First-principles data

- Ta₄Nb₃ (I4/mmm): r2SCAN+SOC conventional cell volume (14 atoms) 252.4 Å³